Simulation summary

Compound  Symmetry  Case  Functional  Result
(110) Ag$_{3}$PSe$_{4}$ surface  Pmn2$_{1}$  -  r2SCAN meta-GGA  surface energy 0.21 J/m²
Ag$_{2}$BGaSe$_{4}$  I$\bar{4}$  -  DFT-LDA  mean electron mass 0.09 electron masses
(NH$_{4}$)$_{2}$FeCl$_{5}$·H$_{2}$O  Pnma  -  r2SCAN+U+rVV10  mean Bader charge (N) -1.14 e; mean Bader charge (H) 0.52 e; mean Bader charge (Fe) 1.74 e; mean Bader charge (O) -1.24 e; mean Bader charge (Cl) -0.68 e
Cr$_{2}$Na$_{2}$S$_{6}$Ti  C2/m  300 K  r2SCAN meta-GGA  lattice thermal conductivity (a) 4.6 W/(m K); lattice thermal conductivity (b) 3.8 W/(m K); lattice thermal conductivity (c) 1.6 W/(m K)